Calculated properties

## TaNbCrFe (space group F-43m)
r2SCAN results
real permittivity ε′ at 633 nm: 9.6
imaginary part of the dielectric function at 633 nm: 43

## intermetallic YMnAu₄(110) surface (space group No. 123), 7.5 Å slab
PBEsol+DMFT results
largest persistent d-electron local moment in the paramagnet: 4.017 μB
maximum equal-time d-shell moment: 4.088 μB

## barium promethium protactinium arsenide Ba₂PmPaAs₄ (space group No. 10)
r2SCAN+rVV10 results
remark: 4f levels left out
energy above hull (E_hull): 5 meV/atom
ρ: 6.50 g/cm^3
ΔHf (incl. SOC): -1.472 eV/atom

## P4/mmm NbRu(101) on a P6₃/mmc AgAlO₂(10-10) substrate
r2SCAN+rVV10 with HSE06 band edges results
remark: this method failed a lab check: a barrier's change between two metals on one substrate
ΦBn: 1.02 eV
ΦBp: 1.86 eV